{"formula": "Ru4Ni2Al5Ga", "sg": "I4/mmm", "xc": "r²SCAN", "unit cell volume [Å³]": 308.5, "number of formula units Z": 2}
{"formula": "Zr5PbB8Bi", "sg": "P3m1", "xc": "r2SCAN+rVV10", "unit cell volume [Å³]": 206.2, "number of atoms in the cell": 15}
{"formula": "GaAlN2", "sg": "Pmc2_1", "xc": "r²SCAN", "unit cell volume (8 atoms) [Å³]": 87.28, "volume per atom [Å³]": 10.91}
{"formula": "GaSbAs2", "sg": "R3m", "xc": "GGA-PBEsol", "unit cell volume (hexagonal axes) [Å³]": 311.5, "number of formula units Z": 3, "volume per atom [Å³]": 25.95}
{"formula": "BaCa4", "sg": "Immm", "xc": "r²SCAN", "unit cell volume [Å³]": 481.0, "number of atoms in the cell": 10}
{"formula": "InTi15O32", "sg": "Amm2", "xc": "r2SCAN+U", "unit cell volume (Z = 2) [Å³]": 1123}
{"formula": "MgCdPt2In2", "sg": "P-4m2", "xc": "HISS", "unit cell volume [Å³]": 128.2, "number of atoms in the cell": 6}
{"formula": "CaCo9Si4", "sg": "I4/mcm", "xc": "r²SCAN", "unit cell volume [Å³]": 675.9, "number of formula units Z": 4}
{"formula": "VFe6Co5", "sg": "Cmmm", "xc": "GGA-PBE", "remark": "doubtful", "unit cell volume [Å³]": 280.6, "number of atoms in the cell": 24, "volume per atom [Å³]": 11.69}
{"formula": "PbSnHf2O6", "sg": "P4/mmm", "xc": "MACE-MPA-0 (machine-learned potential)", "unit cell volume (Z = 1) [Å³]": 143.0, "volume per atom [Å³]": 14.30}
{"formula": "Li8Sb2Po", "sg": "Immm", "xc": "r²SCAN", "unit cell volume (Z = 2) [Å³]": 433.6}
{"formula": "Co2VSiGe", "sg": "Cmcm", "xc": "HSE", "remark": "doubtful: the cells may be in different spin or electronic states, so their differences needn't come from the stated change", "unit cell volume [Å³]": 267.6, "number of atoms in the cell": 20, "volume per atom [Å³]": 13.38}